DFT results

NaSr₂IO₆ [R-3, No. 148] by r2SCAN+rVV10 → D_calc 5.27 g/cm3, energy above the convex hull of competing phases -53 meV per atom, energy of cohesion 4.41 eV atom⁻¹
V₃Mo₂O₁₂ [P-1, No. 2] by DFT (r2SCAN) → D_calc 4.27 g/cm3, energy above the convex hull of competing phases 72 meV per atom, energy of cohesion 5.80 eV atom⁻¹
BaNiO₂ [P3₁21, No. 152] by r2SCAN+U → D_calc 5.69 g/cm3
LiMgN [Pnma] by DFT (r2SCAN) → D_calc 2.43 g/cm3, energy above the convex hull of competing phases -63 meV per atom, energy of cohesion 3.47 eV atom⁻¹ [observed: LiMgN (antifluorite type): density 2.41 g/cm³]
Na₂Hg₃PbBi₄ [P4/mmm, No. 123] by r2SCAN+rVV10 → D_calc 9.84 g/cm3, energy above the convex hull of competing phases 67 meV per atom, energy of cohesion 1.88 eV atom⁻¹, D(EF) 0.41 per eV per atom
joséite-A (Bi₄TeS₂) by rev-vdW-DF2 → D_calc 8.02 g/cm3, energy above the convex hull of competing phases 55 meV per atom, D(EF) 0.07 per eV per atom [observed: density 8.23 g/cm³ (joséite)]
Po₃TeO₉ [R-3, No. 148] by r2SCAN+rVV10 → D_calc 8.43 g/cm3, energy above the convex hull of competing phases 3 meV per atom, energy of cohesion 3.84 eV atom⁻¹
PbCo(SeO3)2 [P21] by r2SCAN+U → D_calc 6.17 g/cm3 [observed: PbCo(SeO3)2 (α, orthorhombic): density 6.205 g/cm³ (single crystal, calculated from X-ray cell)]
Ti₂AuN MAX phase by DFT (r2SCAN) → D_calc 9.55 g/cm3, energy of cohesion 5.62 eV atom⁻¹, D(EF) 0.37 per eV per atom
zircon-type yttrium chromate(V) by r2SCAN+U → D_calc 4.31 g/cm3, energy above the convex hull of competing phases -28 meV per atom
TiCo2Be [Fm-3m] by DFT (r2SCAN) → D_calc 6.82 g/cm3, energy above the convex hull of competing phases -44 meV per atom, energy of cohesion 4.83 eV atom⁻¹, D(EF) 0.08 per eV per atom
KCuMnSe₂ [I-4m2, No. 119] by r2SCAN+rVV10 → D_calc 4.71 g/cm3, energy above the convex hull of competing phases -20 meV per atom, energy of cohesion 3.73 eV atom⁻¹
SnCdO₂ [P4mm, No. 99] by PBE+D3(BJ) → D_calc 6.550 g/cm3, mean NN distance 2.214 angstrom, lattice constant a 3.950 angstrom, c-axis length 4.276 angstrom, average nearest-neighbor distance at the 4-coordinate Cd site 2.239 angstrom
Hf₂Al₃C₄ [P6₃/mmc, No. 194] by DFT (r2SCAN) → D_calc 7.65 g/cm3, energy above the convex hull of competing phases 0 meV per atom, energy of cohesion 6.61 eV atom⁻¹, D(EF) 0.09 per eV per atom
KTlLaNbO₅ [P4/nmm, No. 129] by DFT (r2SCAN) → D_calc 5.91 g/cm3, energy of cohesion 5.72 eV atom⁻¹
NiBr₄ [P-3m1, No. 164] by r2SCAN+rVV10 → D_calc 4.73 g/cm3, energy above the convex hull of competing phases 85 meV per atom, energy of cohesion 2.50 eV atom⁻¹
K₂Ca₂Si₂O₇ [P-31m, No. 162] by DFT (r2SCAN) → D_calc 3.10 g/cm3, energy above the convex hull of competing phases 11 meV per atom, energy of cohesion 5.65 eV atom⁻¹
orthorhombic perovskite scandium orthoaluminate by DFT (r2SCAN) → D_calc 4.29 g/cm3, energy above the convex hull of competing phases 14 meV per atom, energy of cohesion 6.80 eV atom⁻¹ [observed: density 4.28 g/cm³ (perovskite)]
CaNi₂Zn₃ [P6/mmm, No. 191] by DFT (r2SCAN) → D_calc 6.36 g/cm3, energy of cohesion 2.94 eV atom⁻¹, D(EF) 0.50 per eV per atom
Na₃Fe₂O₅ [P2₁, No. 4] by r2SCAN+U → D_calc 3.09 g/cm3
Ag3SbTe4 [I-42m] by DFT (r2SCAN) → D_calc 5.97 g/cm3, energy of cohesion 2.58 eV atom⁻¹, D(EF) 0.10 per eV per atom
Zr2Ir [I4/mcm] by DFT (r2SCAN) → D_calc 10.19 g/cm3, energy of cohesion 6.90 eV atom⁻¹, D(EF) 0.97 per eV per atom
tetragonal sodium tetrathiophosphate by DFT (r2SCAN) → D_calc 2.22 g/cm3, energy above the convex hull of competing phases -46 meV per atom, energy of cohesion 3.36 eV atom⁻¹ [observed: Na3PS4 (cubic, I-43m): density 2.2 g/cm³ (approximate value)]
Ca₆YIr₂ [C2/c, No. 15] by DFT-PBE → D_calc 4.24 g/cm3, energy above the convex hull of competing phases -9 meV per atom, energy of cohesion 3.72 eV atom⁻¹, D(EF) 0.59 per eV per atom
CrB-type yttrium monosilicide by DFT (r2SCAN) → D_calc 4.47 g/cm3, energy above the convex hull of competing phases -77 meV per atom, energy of cohesion 5.29 eV atom⁻¹, D(EF) 0.48 per eV per atom [observed: density 4.53 g/cm³ (X-ray)]
In₂Te₂Se [Cc, No. 9] by DFT (r2SCAN) → D_calc 5.31 g/cm3, energy above the convex hull of competing phases 8 meV per atom, energy of cohesion 2.90 eV atom⁻¹
CoRuBe₂ [Fm-3m, No. 225] by DFT (r2SCAN) → D_calc 7.50 g/cm3, energy of cohesion 4.83 eV atom⁻¹, D(EF) 0.69 per eV per atom
Cs₃YBr₆ [P2₁/c, No. 14] by r2SCAN+rVV10 → D_calc 3.81 g/cm3, energy above the convex hull of competing phases 44 meV per atom, energy of cohesion 3.68 eV atom⁻¹
MnCoIrSb [F-43m, No. 216] by DFT (r2SCAN) → D_calc 11.93 g/cm3, energy of cohesion 4.61 eV atom⁻¹, D(EF) 0.22 per eV per atom
Li2PdPt [P63/mmc] by DFT (r2SCAN) → D_calc 9.61 g/cm3, energy above the convex hull of competing phases 3 meV per atom, energy of cohesion 3.76 eV atom⁻¹, D(EF) 0.29 per eV per atom
LaYSi₂ [Cmcm, No. 63] by DFT (r2SCAN) → D_calc 4.92 g/cm3, energy above the convex hull of competing phases 11 meV per atom, energy of cohesion 5.19 eV atom⁻¹, D(EF) 0.69 per eV per atom
K₃Ag₃Sb₂ [R-3m, No. 166] by r2SCAN+rVV10 → D_calc 4.72 g/cm3, energy above the convex hull of competing phases -15 meV per atom, energy of cohesion 2.63 eV atom⁻¹